Calculated properties

lead/4H-SiC(000-1) by r2SCAN meta-GGA -> interfacial energy 2.08 J m⁻²
diiridium phosphide/4H-SiC(000-1) by r2SCAN meta-GGA -> interfacial energy 1.19 J m⁻²